Calculated properties

When rhombohedral cadmium nickel oxide (CdNi3O6) (space group R3) is calculated with DFT-PBE, the net moment per formula unit is 0.00 μB.
When monoclinic manganese chromium sulfide (Mn2CrS6) (space group C2/m) is calculated with DFT-HSE06, the net moment per formula unit is 8.17 μB.
We ran DFT-r2SCAN on monoclinic FeMg2As2O8 (space group P2_1/c) (remark: another spin order may be lower) and found that its net moment per formula unit is 4.00 μB.
When monoclinic CoTeSeCl2 (space group Cm) is calculated with r²SCAN+rVV10, the net moment per formula unit is 0.5 μB.
We ran DFT-r2SCAN on rhombohedral lanthanum terbium gold arsenide (La3TbAu2As4) (space group R-3m) (remark: 4f moments left out) and found that its net moment per formula unit is 0.00 μB.
We ran DFT-r2SCAN on cubic intermetallic FeRu6Sn14 (space group Im-3m) and found that its net moment per formula unit is 0.00 μB.
We ran DFT-PBEsol on NaLi2Cl3 (space group Cmc21) and found that its net moment per formula unit is 0.00 μB.
We ran DFT-r2SCAN on monoclinic Pt4Ir4Rb4Ge3SiAs4 (space group C2) and found that its net moment per formula unit is 0.00 μB.
We ran DFT-r2SCAN on Ta3AsTe3 (space group P63/m) and found that its net moment per formula unit is 0.00 μB.
We ran DFT-r2SCAN on orthorhombic strontium iridium oxide (SrIrO4) (space group Pbcm) and found that its net moment per formula unit is 0.00 μB.
We ran DFT-r2SCAN on rhombohedral intermetallic YZrCo6 (space group R3m) and found that its net moment per formula unit is 7.70 μB.
When Li8TaNb7O24 (space group R3) is calculated with DFT-r2SCAN, the net moment per formula unit is 0.00 μB.
We ran r²SCAN+rVV10 on tetragonal MnTl2SiSe4 (space group I-42m) and found that its net moment per formula unit is 0.00 μB.
We ran DFT-PBEsol on tetragonal intermetallic MnOsCo6Ga4 (space group I4/mmm) (remark: another spin order may be lower) and found that its net moment per formula unit is 1.73 μB.
When Ni2SeI (space group Pmmn) is calculated with r²SCAN+rVV10, the net moment per formula unit is 0.81 μB.
We ran DFT-r2SCAN on tetragonal Ra2OSe (space group P4/nmm) and found that its net moment per formula unit is 0.00 μB.